Within DD-r2SCANH with spin-orbit coupling, monoclinic AgCuGa$_{2}$Te$_{2}$Se$_{2}$ (space group No. 5) is found to have a calculated band gap E$_{g}$ of 1.05 eV.
trigonal La$_{6}$Co$_{2}$Ni (space group No. 162) was studied in HISS, where its calculated band gap E$_{g}$ equals 0.00 eV.
Within r²SCAN, Ti3MnC2As2 (space group P3m1) is found to have a calculated band gap E$_{g}$ of 0.00 eV.
Within LAK, jeppeite (K2Ti6O13) (space group C2/m) (on the r2SCAN structure) is found to have a calculated band gap E$_{g}$ of 3.41 eV. In experiments on K2Ti6O13 (C2/m), the band gap is 3.5 eV (powder).
AuBSe2 (space group I-42d) was studied in DD-r2SCANH, where its calculated band gap E$_{g}$ equals 1.49 eV.
orthorhombic SrCaMgBi$_{2}$ (space group No. 36) was studied in HSE06, where its calculated band gap E$_{g}$ equals 0.64 eV.
Within HSE06+D3, trigonal Ga$_{6}$W$_{7}$(PO$_{4}$)$_{6}$Te$_{14}$ (space group No. 143) is found to have a calculated band gap E$_{g}$ of 1.73 eV.
Within HSE06, rhombohedral LiNbSO$_{6}$ (space group No. 146) is found to have a calculated band gap E$_{g}$ of 3.83 eV.
Within G0W0 with spin-orbit coupling, orthorhombic AgMg$_{2}$InS$_{4}$ (space group No. 31) is found to have a calculated band gap E$_{g}$ of 3.29 eV.
Within HSE06, orthorhombic CsCu$_{2}$Br$_{2}$Cl (space group No. 63) is found to have a calculated band gap E$_{g}$ of 3.28 eV.
Within vdW-DF2, hexagonal Ti$_{2}$Ge (space group No. 189) is found to have a calculated band gap E$_{g}$ of 0.00 eV.
monoclinic NiZn$_{8}$Ga$_{2}$ (space group No. 12) was studied in r²SCAN, where its calculated band gap E$_{g}$ equals 0.00 eV.